formula  space group  method  result
CuHg2InSe4  I-4  SevenNet-l3i5 (machine-learned potential)  volume of the conventional unit cell 448.1 Å³; number of atoms in the cell 16
ordered Sr0.5Ca0.5Y  P4mm  r2SCAN  unit-cell volume 162.1 Å³; number of atoms in the cell 4
Zn2SiGeP4  I-4  HSE12s  cell volume (16 atoms) 313.7 Å³
Ag7PdF4  P2/m  r2SCAN  volume of the unit cell (Z = 1) 175.8 Å³
LaBiO3  C2/m  WC  volume of the conventional unit cell 360.3 Å³; number of formula units Z 4
Au4Ag  C2/m  BEEF-vdW  unit cell volume (Z = 2) 185.8 Å³
ScTiNi4Ga2  P-6m2  r2SCAN  cell volume V (8 atoms) 109.1 Å³
YVAs2  P4/mmm  PBEsol  unit cell volume (4 atoms) 81.03 Å³